formula, space group, functional, result
Pd4Pt4Al, I4/mmm, DFT (r2SCAN), total DOS at the Fermi energy calculated with SOC 0.97 per eV per atom
BaNiPdSb2, I-4m2, DFT (r2SCAN), total DOS at the Fermi energy calculated with SOC 0.47 per eV per atom
AgSnSi2Te6, C2/c, r2SCAN+rVV10, total DOS at the Fermi energy calculated with SOC 0.41 per eV per atom
Ca3GaSn12, P4/mmm, DFT (r2SCAN), total DOS at the Fermi energy calculated with SOC 0.39 per eV per atom
Ca2Au5Ga2, P4/mmm, DFT (r2SCAN), total DOS at the Fermi energy calculated with SOC 0.31 per eV per atom
CuAuSi2, P2/m, DFT (r2SCAN), total DOS at the Fermi energy calculated with SOC 0.13 per eV per atom
Ta2Nb3W, Cmmm, DFT (r2SCAN), total DOS at the Fermi energy calculated with SOC 1.20 per eV per atom; E_coh with spin-orbit coupling 6.95 eV/atom
LaPd6Pt6, Immm, DFT (r2SCAN), total DOS at the Fermi energy calculated with SOC 1.07 per eV per atom